NaWF6 (P-1) | r2SCAN+U+rVV10 shifted to the HSE06 gap | refractive index at long wavelengths 1.56 | electronic permittivity 2.42 | refractive index at 589 nm 1.58 | birefringence at long wavelengths 0.038 | birefringence at 589 nm 0.041 | onset of direct absorption at 1 per μm 3.73 eV
Sc3CoAg2 (P4/mmm, tetragonal), (001) in-plane biaxial strain of +2.25%, no out-of-plane cell relaxation | MS0 | net magnetic moment 0.11 μB per atom
YMg6Zn6 (Immm, orthorhombic) | r2SCAN meta-GGA | colour CIELAB (L*) 90 | colour CIELAB (a*) 0.00 | colour CIELAB (b*) 0.00 | colour CIELAB (C*) 0.00
G-phase Ti6Ni16Si7 | r2SCAN meta-GGA | volume 11.7 Å³ per atom
Zr3PtO (Cmcm, orthorhombic) | r2SCAN meta-GGA | states at the Fermi level per eV per atom of its element (Zr 4d) 0.66 | states at the Fermi level per eV per atom of its element (Pt 5d) 0.22 | states at the Fermi level per eV per atom of its element (O 2p) 0.041
AgScSeS (Cm) | r2SCAN meta-GGA | distance to the next valence band 0.37 eV
SrNi2Si2N (I4/mmm, tetragonal) | r2SCAN meta-GGA | lattice constant a 3.827 Å | lattice constant c 11.83 Å
Sb2OSeS (C2/m, monoclinic) | HSE06 + spin-orbit coupling | undoped conductivity over relaxation time (900 K) 0.00090 ×10¹⁸ per Ω m s
Li4CrO4 (Cmcm) | r2SCAN+U | energy above hull 17 meV/atom | density 2.76 g/cm³
Sr2CdUO6 (P2_1/c, monoclinic), 300 K | r2SCAN meta-GGA | median free path (heat carriers) 20 nm | median speed (heat carriers) 2.4 km/s | median lifetime (heat carriers) 8.0 ps
Rb3In3RuO8 (R-3m, rhombohedral) | r2SCAN meta-GGA | electron density of states mass 10 m_e | effective density of conduction states at 300 K 8.5e+20 per cm³ | distance to the next conduction band of its spin 0.00 eV | hole mass 15 m_e | hole density of states mass 14 m_e | effective density of valence states at 300 K 1.3e+21 per cm³
a-Si19.3La18.1Y2O44.2N16.4 | r2SCAN meta-GGA (remark: a learned potential made the glass) | calculated gap with tail states 3.334 eV
Ag2CuPSe4 (I-4, tetragonal), H interstitial defect (H_i) | r2SCAN, against HSE06's band edges | defect's donor level, below the conduction-band bottom 0.39 eV | defect's deepest level, from the nearer band edge 0.39 eV | defect's acceptor level, above the valence-band top 0.88 eV | formation energy of interstitial H⁺ at the valence-band top 0.81 eV
Th3C2O (Immm) | r2SCAN+rVV10 | density 11.16 g/cm³ | energy above competing phases 4 meV/atom | cohesive energy 7.59 eV/atom | states at Fermi level 0.40 per eV per atom
Bi2Te3 (bismuth telluride) (Pnma, orthorhombic) | r2SCAN+rVV10 | density 7.58 g/cm³ | energy above competing phases 48 meV/atom | cohesive energy 2.74 eV/atom [lab value: Bi2Te3 (R-3m): cohesive energy 2.34 eV per atom (heats of formation); Bi2Te3 (tetradymite, R-3m): density 7.73 g/cm³]
Pt3Sn(111) in contact with layered boron nitride-type boron nitride (0001) | r2SCAN+rVV10 (remark: this method failed its lab check) | work of separation 0.47 J/m² | work of adhesion (at most twice the metal's surface energy) 0.47 J/m² | contact angle 137 degrees